Bi2O7Se [P1]; hybrid DFT (HSE06); calculated smallest valence-to-conduction band separation at the same k-point 1.84 eV; calculated band-gap energy (incl. SOC) 1.63 eV
Ba10Bi4O3 [I4/mmm]; DFT (r2SCAN) (remark: with spin-orbit coupling); energy relative to the most stable decomposition products 41 meV per atom
Mg3Pt2Au [P4/mmm]; PET-OMat-S (machine-learned potential); formation energy from the elements -0.77 eV atom⁻¹
amorphous Zn0.56Si0.24W0.2O1.64; r2SCAN with HSE06's shift (remark: a learned potential made the glass); calculated optical band gap (Tauc) 4.41 eV; n at 633 nm 1.784
Mg2Pt3In [Cmmm]; DFT (r2SCAN); unscreened intraband plasma energy 6.56 eV; minimum unscreened ħω_p over polarizations 5.12 eV; first (lowest) plasmon energy 15.20 eV; localized surface plasmon resonance quality factor −ε_1/ε_2 at 633 nm 0.38; percentage of solar radiation absorbed by an opaque slab 33 %; luminous transmittance T_lum for a 10 nm thin film 31 %
MgCN2 [P63/mmc], In at the Mg position (InMg), 1 out of 18; DFT (r2SCAN) (remark: doubtful); energy of substitution 4.40 eV
CoNb2 [P-3m1]; PET-OMat-S (machine-learned potential); formation energy from the elements 0.03 eV atom⁻¹
Zn5Ca2Si [Cmcm]; DFT (r2SCAN); unscreened intraband plasma energy 3.77 eV; minimum unscreened ħω_p over polarizations 3.18 eV; first (lowest) plasmon energy 12.67 eV; localized surface plasmon resonance quality factor −ε_1/ε_2 at 633 nm 0.15; percentage of solar radiation absorbed by an opaque slab 36 %; luminous transmittance T_lum for a 10 nm thin film 25 %
RuMnSc [Imma]; DFT (r2SCAN); bulk modulus 132 GPa
V2ZrSr3O9 [C2]; r2SCAN+U; electron effective mass along b 0.65 m0; electron m* at 21° relative to [101] 1.8 m0
BaHI [P4/nmm]; WC (remark: doubtful: it includes the strain energy of another functional's geometry); formation energy from the elements -1.36 eV atom⁻¹
Ni3TiSe2S2 [Cmm2]; DFT (r2SCAN); elastic constant C11 63.0 GPa; elastic constant C12 27.2 GPa; elastic constant C13 14.7 GPa; elastic constant C22 77.3 GPa; elastic constant C23 23.4 GPa; elastic constant C33 74.7 GPa
SnIn2ZnP4 [I-42m]; r2SCAN + spin-orbit coupling; intrinsic Seebeck coefficient at 600 K -554 μV/K; intrinsic Seebeck coefficient at 900 K -320 μV/K
Ni9TaAs2 [P4/mmm]; DFT (r2SCAN); total DOS at the Fermi energy calculated with SOC 0.48 per eV per atom
diamond-cubic Ge, Cd on a lattice site (CdGe); r2SCAN with HSE06 band edges (remark: further charges may be stable); (-/0) acceptor level above the valence band 0.19 eV; (-/0) acceptor level below the conduction band 0.57 eV; (2-/-) double acceptor level above the valence band 0.39 eV; (2-/-) double acceptor level below the conduction band 0.37 eV; vs expt.: Ge (Fd-3m): defect level above the valence band 0.054 eV (for Cd, acceptor), defect level above the valence band 0.15 eV (for Cd, acceptor), defect level above the valence band 0.06 eV (for Cd, double acceptor, first ionization), defect level above the valence band 0.06 eV (for Cd, double acceptor, first ionization level)
Pd3K2As [R-3m]; DFT (r2SCAN); volume 19.7 Å³ per atom
kröhnkite-type Na2Fe(SO4)2·2H2O; hybrid DFT (HSE06); maximum magnitude of the atomic-sphere moment μ(Fe) 3.50 Bohr magnetons
Cu2CoRuTi4 [P4mm]; PET-OMat-S (machine-learned potential); bulk modulus 146 GPa
ordered EuHf0.5Zr0.5P2 [P2/m]; hybrid DFT (HSE06) (remark: not the ground state); lowest zone-centre optic mode frequency (negative when imaginary) 87.93 cm^-1
Bi2FeLa6 [Fm-3m]; r2SCAN+rVV10; elastic constant C11 55.3 GPa; elastic constant C12 35.6 GPa; elastic constant C44 20.3 GPa
cubic BaSe(100) grown on tetragonal Sr4As2O(001); r2SCAN+rVV10 with HSE06 band edges; barrier height for holes going from BaSe to Sr4As2O -1.07 eV; barrier height for electrons going from Sr4As2O to BaSe -0.150 eV
Au2PtMg8 [C2/m]; DFT (r2SCAN); CIELAB lightness 89; colour parameter a* -4; yellowness (b*) 0.00; C* value in CIELAB color space 4
Sc3P2Se [P-3m1]; DFT (r2SCAN); average QTAIM atomic volume of Sc 10.8 Å³; average QTAIM atomic volume of P 27.2 Å³; average QTAIM atomic volume of Se 29.2 Å³
CuBS2 [Pna21], (010) surface plane; DFT (r2SCAN); surface energy σ 0.34 J/m2